Computed values

PET-OMAD-S (machine-learned potential) run on TlHg2LiTe4 [P1] finished: cell volume V (Z = 2) = 542.1 Å³
r2SCAN+rVV10 run on GaLa4NaS8 [I-4] finished: unit cell volume (28 atoms) = 667.8 Å³
rigid-ion Morse (force field) run on Ti2ZrBa3O9 [Amm2] (remark: doubtful) finished: volume of the unit cell (30 atoms) = 406.1 Å³, volume per atom = 13.54 Å³
B3LYP run on PoO2 [Fm-3m] finished: unit-cell volume = 165.1 Å³, number of formula units Z = 4
MS0 run on SnTaTi2 [Cmcm] finished: cell volume V (16 atoms) = 283.3 Å³
r2SCAN+rVV10 run on Al3AsSe3 [Cmc21] finished: conventional cell volume (Z = 4) = 676.5 Å³
r²SCAN run on Bi2SeO6 [Ccce] finished: volume of the unit cell (Z = 4) = 500.9 Å³
PBE+U run on NbFeLiO4 [P4322] finished: unit cell volume (Z = 4) = 331.0 Å³, volume per atom = 11.82 Å³
r2SCAN+D4 run on P3O4F5 [Cmc21] finished: unit cell volume = 776.6 Å³, number of formula units Z = 4
rVV10 run on α-PbO [P4/nmm] finished: cell volume (4 atoms) = 83.11 Å³
PET-OMat-S (machine-learned potential) run on CsH2N [P21/m] finished: unit-cell volume = 152.2 Å³, number of formula units Z = 2, volume per atom = 19.03 Å³
HSE06+D3 run on Cd5S5H2BrCl [Pmn21] finished: volume of the unit cell (28 atoms) = 655.2 Å³
PET-OMat-S (machine-learned potential) run on ErAg2In [Fm-3m] finished: unit cell volume = 336.0 Å³, number of atoms in the cell = 16, volume per atom = 21.00 Å³
r²SCAN run on V6Hf2SiGe3 [C2] finished: unit cell volume = 361.8 Å³, number of formula units Z = 2
PET-OMAD-S (machine-learned potential) run on Zn4CdSe2Te3 [Cm] finished: cell volume = 536.0 Å³, number of formula units Z = 2
LDA run on Ga2TeS [P63mc] finished: conventional cell volume = 198.0 Å³, number of formula units Z = 2, volume per atom = 24.75 Å³